AlYSi in I41md was studied in DFT-r2SCAN, where its cell volume equals 243.6 Å³, its number of formula units Z equals 4 and its volume per atom equals 20.30 Å³.